Computed values

DFT-r2SCAN predicts that Eu1 Li3 Mn1 N3 (space group R3̄) has a unit cell volume (hexagonal axes) of 538.1 Å³, a number of formula units Z of 6 and a volume per atom of 11.21 Å³.